First-principles data

## AsO3V (space group No. 148)
r2SCAN+rVV10 results
remark: the magnetic order is undecided
largest atomic magnetic moment: 1.38 μB
net magnetization: 0.00 T